First-principles data

ThZr6Ni7In3PbBi3 (R3)
functional: r2SCAN
net moment: 0.00 μB per atom

ordered Rb₁.₅K₀.₅LiFeF₆ (No. 129)
functional: r2SCAN
net moment: 0.00 μB per atom

RuCo₅ (No. 65)
functional: r2SCAN
net moment: 1.82 μB per atom

CuAuAl₂Te₄ (No. 82)
functional: HSE06+D3
net moment: 0.00 μB per atom

Au₂MnF₆ (No. 12)
functional: vdW-DF-C09
net moment: 0.34 μB per atom

MnAu2Sn6 (Immm)
functional: r2SCAN
net moment: 0.39 μB per atom

CaRuBN (No. 129)
functional: r2SCAN
net moment: 0.14 μB per atom

CoRhIr₄ (No. 59)
functional: r2SCAN
net moment: 0.00 μB per atom

Cd2MnS3 (P63mc)
functional: PBEsol+U+SOC
remark: not the ground state
net moment: 0.83 μB per atom

Pr2O2S (P-3m1)
functional: r2SCAN+rVV10
remark: 4f moments left out
net moment: 0.00 μB per atom

HfMnRuIr (No. 216)
functional: r2SCAN
net moment: 1.07 μB per atom

Rb₄IrSbCl₁₂ (No. 123)
functional: r2SCAN+rVV10
net moment: 0.01 μB per atom

Hf₃SiO₈ (No. 5)
functional: HSE06
net moment: 0.00 μB per atom

CaPbSe₂ (No. 123)
functional: r2SCAN+rVV10
net moment: 0.00 μB per atom

B2 nickel monoaluminide
functional: PBEsol
net moment: 0.00 μB per atom

BaCo₄InO₇ (No. 216)
functional: r2SCAN
net moment: 1.00 μB per atom

TiSbTe₄ (No. 1)
functional: r2SCAN+rVV10
net moment: 0.00 μB per atom

MnCo2Al (Fm-3m), +1.6% biaxial strain in the (110) plane, other dimensions held
functional: r2SCAN
net moment: 1.04 μB per atom
measured: unstrained MnCo2Al (Fm-3m): saturation moment per atom = 1 μB

Al₁₅Sn₈MoO₃₂ (No. 1)
functional: r2SCAN
net moment: 0.05 μB per atom

LaMo₂O₆ (No. 12)
functional: r2SCAN+U
net moment: 0.00 μB per atom

BaFe₂P₂ (No. 139)
functional: r2SCAN
net moment: 0.00 μB per atom

Y₃RuO₆ (No. 148)
functional: r2SCAN
net moment: 0.10 μB per atom

MnNiZn6 (Fm-3m)
functional: WC
remark: not the ground state
net moment: 0.26 μB per atom

cubic perovskite rubidium manganese fluoride
functional: PBE+D3
remark: in its own antiferromagnetic order
net moment: 0.00 μB per atom